Calculated properties

compound  space group  system  theory  remark  result
Nb4SiC3 MAX phase  -  -  TM  -  calculated E_gap 0.00 eV
C18H10Cl2  P-1  at 6 gigapascals  rVV10  doubtful: the cell isn't fully relaxed  electron effective mass 3.93 m₀
Li2H4O2BrI  Pmm2  -  r²SCAN+D3(BJ)-ATM  -  static εr 12.4
CuFeO3  R-3  (01-15) face  r²SCAN+U  -  surface energy γ 1.36 J/m²
NbNiCo4  F-43m  cell parameters taken from NbRhCo4  PET-OMat-S (machine-learned potential)  -  lowest zone-centre optic mode frequency (negative when imaginary) 80.60 cm^-1
ZrPdAu2  Pmmn  -  DFT (r2SCAN)  -  imaginary part of the interband dielectric function at 3 eV 18; imaginary part of the interband dielectric function at 5 eV 11
Mg2Nb2S7  C2/m  -  hybrid DFT (HSE06)  -  atomic volume 24.8 Å³ per atom
tetragonal spinel nickel chromite  -  -  r²SCAN+U  -  elastic stiffness constant C11 325 GPa; elastic stiffness constant C12 135 GPa; elastic stiffness constant C13 160 GPa; elastic stiffness constant C33 206 GPa; elastic stiffness constant C44 79.4 GPa; elastic stiffness constant C66 47.3 GPa
Rb3Na2AuP2  P63/mmc  -  r²SCAN+rVV10  -  mean atoms-in-molecules (AIM) basin volume for Rb 30.1 Å3; mean atoms-in-molecules (AIM) basin volume for Na 13.1 Å3; mean atoms-in-molecules (AIM) basin volume for Au 35.3 Å3; mean atoms-in-molecules (AIM) basin volume for P 47.2 Å3
Ag3HgF7  Cm  -  DFT (r2SCAN)  -  hull distance 45 meV per atom; atomisation energy per atom 2.72 eV/atom; density 6.53 g cm⁻³; formation energy per atom including spin-orbit coupling -1.334 eV/atom
Co10SiGe  C2/m  -  r²SCAN+rVV10  -  density of states N(E) averaged over approximately EF ± 0.4 eV 0.744 states/eV per atom; degree of spin polarisation around EF -55.19 %; maximum atom-resolved spin moment 1.774 μB; ΔH_mix relative to Co5Ge (Cmmm) and Co5Si (Cmmm) 2.838 meV per atom
Ta2Cr3B4  P21/c  -  DFT (r2SCAN)  -  principal component of the electric field gradient at the tantalum site 10.7 ×10²¹ V/m²; η of the EFG at Ta 0.32; magnitude of the Ta quadrupole coupling constant 823 MHz; highest NQR transition frequency for Ta 175 MHz
Ca2Zn5In  Cmcm  -  DFT (r2SCAN)  -  B0 56 GPa
BiScS3  P21/m  -  DFT (PBEsol)  -  lowest zone-centre optic mode frequency (negative when imaginary) 43.81 cm^-1; mean high-frequency relative permittivity 8.951; average κL at 300 K 3.369 W/mK; mean κ_lat of the monoisotopic crystal at T = 300 K 3.374 W/mK; direction-averaged n(0) 2.992
Ba2Ir2Ga2B  C2/m  -  DFT (r2SCAN)  -  wavelength of the dip in R(λ) 740 nm; reflectance at the dip minimum 38 %
KCrVCl6  P-31c  -  r²SCAN+U+rVV10  -  m(Cr) 2.82 μB; m(V) 2.45 μB
Sn3S4  C2/m  -  r²SCAN + spin-orbit coupling  The undoped crystal's own electrons and holes change the coefficient by 10 μV/K or more up to 10¹⁸ per cm³ at 600 K and up to 10¹⁹ at 900 K, and the second set's often at heavier doping and lower temperature too. Those values, of which some even have their sign reversed, hang on the gap, and on giving electrons and holes the same relaxation time. r2SCAN usually makes a gap too narrow. HSE06 gives these bands a gap of 0.73 eV  relaxation-time-normalized conductivity at 300 K (undoped, third-highest principal value) 3.6e-05 ×10¹⁸ per Ω m s; relaxation-time-normalized conductivity at 600 K (undoped, third-highest principal value) 0.013 ×10¹⁸ per Ω m s; relaxation-time-normalized conductivity at 900 K (undoped, third-highest principal value) 0.17 ×10¹⁸ per Ω m s
Mg(ClO3)2·6H2O  P21/c  -  r²SCAN+rVV10  -  principal component of the electric field gradient at the magnesium site -0.44 ×10²¹ V/m²; η of the EFG at Mg 0.69; magnitude of the Mg quadrupole coupling constant 2.13 MHz; highest NQR transition frequency for Mg 0.593 MHz; principal component of the electric field gradient at the chlorine site -28.9 ×10²¹ V/m²; η of the EFG at Cl 0.02
CsAgDyCl5  C2/c  -  r²SCAN+rVV10  -  conduction-band effective mass at 8° from [101] 0.44 m₀; b-axis electron effective mass 0.60 m₀; conduction-band effective mass at 17° from [10−1] 0.94 m₀
Ru2ZrSn  P4/mmm  -  hybrid DFT (HSE06)  -  calculated SOC-corrected band gap 0.00 eV
chalcopyrite magnesium silicon arsenide  -  absolute temperature 300 K  DFT (r2SCAN)  -  cubic force at classical thermal amplitudes (% of harmonic) 17; four-phonon percentage of the total scattering rate of heat-carrying phonons 10; percentage of κ_lat carried by phonon coherences 1
BiCuCr2O8  I-4m2  -  r²SCAN+U  -  effective mass of holes in the a–b plane 10 m₀; c-axis hole effective mass 43 m₀
BaSrAg2Sb2  P-3m1  substitutional As on the Sb site (AsSb), 1/8 substitution  PET-MAD-S 1.6 (machine-learned potential)  -  substitution energy 0.03 eV
Zr2CrPd  P4/mmm  -  DFT (r2SCAN)  -  magnitude of the Cr quadrupole coupling constant 7.47 MHz; highest NQR transition frequency for Cr 3.73 MHz; principal component of the electric field gradient at the palladium site -5.64 ×10²¹ V/m²; η of the EFG at Pd 0.00; magnitude of the Pd quadrupole coupling constant 90.1 MHz; highest NQR transition frequency for Pd 27.0 MHz
C14H18CdO12S2  P-1  electrons  r²SCAN + spin-orbit coupling  -  absolute Seebeck coefficient S(T = 900 K) at doping level N = 1e+18 cm⁻³ -719 μV/K; absolute Seebeck coefficient S(T = 900 K) at doping level N = 1e+19 cm⁻³ -521 μV/K; absolute Seebeck coefficient S(T = 900 K) at doping level N = 1e+20 cm⁻³ -322 μV/K; absolute Seebeck coefficient S(T = 900 K) at doping level N = 1e+21 cm⁻³ -114 μV/K
TaV2Mo2  R-3m  -  DFT (r2SCAN)  -  Ta-5d N(EF) per eV per Ta atom 0.46; V-3d N(EF) per eV per V atom 1.02; Mo-4d N(EF) per eV per Mo atom 0.35
Ba5TaN4F2  Amm2  -  DFT (r2SCAN)  has imaginary modes; without LO-TO splitting  ω_max(Γ) 778 cm^-1
wurtzite BeS  P63mc  -  DFT (PBEsol)  -  lowest zone-centre optic mode frequency (negative when imaginary) 156.4 cm^-1; average κL at 300 K 152.3 W/mK; in-plane (⊥ c) lattice thermal conductivity at 300 K 156.8 W/mK; c-axis κ_lat at 300 K 143.2 W/mK; mean κ_lat of the monoisotopic crystal at T = 300 K 166.0 W/mK
BiGaO2S  P4mm  -  DFT (r2SCAN)  -  highest linear electro-optical (Pockels) coefficient 9.77 pm/V; maximum electro-optic figure of merit n³r 154 pm/V; maximum electro-optic figure of merit n³r/ε (ε along the field) 7.87 pm/V
amorphous Al0.5Sc0.5O1.29N0.14 in contact with 4H-SiC  -  -  r²SCAN with hybrid band edges  a learned potential made the glass  valence band step from the insulator to the semiconductor 1.58 eV
HfSiGe2  Amm2  -  DFT (PBEsol)  -  ΔEf 0.24 eV/atom
MnCu8Ga2  C2/m  -  DFT (r2SCAN)  -  free-carrier plasma frequency 5.08 eV; r.m.s. Fermi speed 6.59 ×10⁵ m/s; bulk resistivity × electron mean free path 13.5 ×10⁻¹⁶ Ω m²; ωp,min 4.22 eV; Drude plasma energy (maximum over directions) 5.84 eV; ρλ product along the best axis 10.7 ×10⁻¹⁶ Ω m²